compound & method & anisotropic Eliashberg Tc (r2SCAN, with any spin-orbit correction) [K] \\
\hline
rocksalt thulium monosulfide & anisotropic Eliashberg theory in r²SCAN & 4.3 \\